Simulation summary

When La₈As₃P₄ in C2/m is calculated with r2SCAN+rVV10, the worst-axis resistivity scaling figure of merit ρ_0 × λ is 40.8 ×10⁻¹⁶ Ω m².